Calculated properties

Task: estimate the HISS+SOC result for BaZnOTe [P3m1].
Answer: unit-cell volume 102.3 Å³ and number of atoms in the cell 4

Task: estimate the TM result for rhombohedral Ba₃Mg₃Sb₂AsH₃ [R3, no. 146].
Answer: unit cell volume (hexagonal axes) 853.1 Å³ and number of formula units Z 3

Task: estimate the r²SCAN+rVV10 result for Sr2BrCl3 [Pn-3m].
Answer: unit-cell volume 352.1 Å³ and number of atoms in the cell 12

Task: estimate the DFT (PBEsol) result for tetragonal K₂NaLiS₂ [P4̄m2, no. 115].
Answer: unit cell volume 140.1 Å³ and number of atoms in the cell 6

Task: estimate the DFT (r2SCAN) result for hexagonal iron monostannide.
Answer: unit cell volume (Z = 3) 110.0 Å³ and volume per atom 18.33 Å³

Q: What does PET-OMat-S (machine-learned potential) give for MgSc2Co [P4/mmm]?
A: The unit cell volume (4 atoms) is 78.43 Å³.

Task: estimate the r²SCAN+D3 result for Lu2(CN2)3 [P6/mmm].
Answer: unit cell volume (11 atoms) 182.6 Å³

Task: estimate the DFT (r2SCAN) result for Sr2MnO2Cl2 [I4/mmm].
Answer: unit-cell volume (Z = 2) 261.0 Å³ and volume per atom 18.64 Å³

Task: estimate the r²SCAN+rVV10 result for Ag5Te6 [C2/m].
Answer: unit-cell volume 569.1 Å³ and number of atoms in the cell 22

Q: What does DFT (r2SCAN) give for tetragonal CdHgZn₂S₄ [P4̄2m, no. 111]?
A: The unit cell volume is 179.5 Å³, the number of atoms in the cell is 8 and the volume per atom is 22.43 Å³.

Task: estimate the DFT (r2SCAN) result for monoclinic Cs₂ZrW₃O₁₂ [C2, no. 5].
Answer: unit cell volume 578.2 Å³ and number of formula units Z 2

Q: What does PBE0 give for orthorhombic Cs₂AgF₄ [Cmce, no. 64]?
A: The unit cell volume (28 atoms) is 618.5 Å³.